Sr2Ca2BiSbO [I4mm]
functional: r2SCAN+SOC
remark: The undoped crystal's own electrons and holes change the coefficient by 10 μV/K or more up to 10¹⁸ per cm³ at 900 K, and the second set's often at heavier doping and lower temperature too. Those values hang on the gap, and on giving electrons and holes the same relaxation time. r2SCAN usually makes a gap too narrow. HSE06 gives these bands a gap of 0.90 eV
thermopower S (undoped, a direction, 600 K): -84 uV/K
thermopower S (undoped, a direction, 900 K): -71 uV/K
Seebeck coefficient along c at zero doping and T = 600 K: -320 uV/K
Seebeck coefficient along c at zero doping and T = 900 K: -144 uV/K

Ti3V2CrN6 [C2/m]
functional: HSE06
N(E) within ~0.4 eV of E_F: 0.240 states/eV per atom
spin polarisation in the vicinity of the Fermi level: -30.55 %
largest on-site spin moment: 2.470 μB

ScCu5Sn2 [P4/mmm]
functional: r2SCAN
Re(ε) at 633 nm: -9.0
dielectric loss factor ε″ at 633 nm wavelength: 23

amorphous Fe0.9Nb0.05Ta0.05
functional: r2SCAN
remark: a learned potential made the glass; some cells are partly ordered
mass per unit volume: 8.41 g/cm^3